Simulation summary

## Nb₂Mg₃O₈ (Cmce, orthorhombic), neutral Mg vacancy, Wyckoff position 8e at (0.25, 0.13, 0.25), Mg-rich limit
DFT-r2SCAN results
change of net moment: 0.0 μB